Simulation summary

formula	symmetry	theory	result
Si6C3SnGe2	Cm	PBE	unit cell volume 404.7 Å³; number of formula units Z 2
Li2BeCl4	I-42m	r²SCAN	cell volume (Z = 2) 304.6 Å³; volume per atom 21.76 Å³
SnGeO4	I41/a	PET-OMat-S (machine-learned potential)	volume of the conventional unit cell 259.5 Å³; number of formula units Z 4
Ag2TaNbO6	R3	LDA	unit-cell volume (hexagonal axes) 348.5 Å³; number of formula units Z 3